crystal & space group & case & theory & remark & result \\
\hline
α-quartz SiO2 & P3221 & Al on Si's site next to Zr on Si's site & HSE06 hybrid DFT & the host may rearrange around Al_Si–Zr_Si(+1) & defect magnetic moment μ in the q = +1 state 2 Bohr magnetons \\
monoclinic zirconium(IV) oxide & - & nearest-neighbor V$_\text{O}$–Al$_\text{Zr}$ pair & HSE06 hybrid DFT & - & defect magnetic moment μ in the q = +2 state 1 Bohr magnetons; defect magnetic moment μ in the q = +1 state 0 Bohr magnetons; defect magnetic moment μ in the q = 0 state 1 Bohr magnetons; defect magnetic moment μ in the q = -1 state 0 Bohr magnetons \\
zinc-blende GaAs & F-43m & Cu on Ga's site next to N on As's site & HSE06 hybrid DFT & another spin is within 0.1 eV & defect magnetic moment μ in the q = 0 state 2 Bohr magnetons \\
o-hafnium(IV) oxide & Pca2$_{1}$, no. 29 & nearest-neighbor Ta$_\text{Hf}$–Al$_\text{Hf}$ pair & HSE06 hybrid DFT & some electrons of Al_Hf–Ta_Hf(-4) may be the host's own; Al_Hf–Ta_Hf(-4) may not be converged & defect magnetic moment μ in the q = -4 state 0 Bohr magnetons \\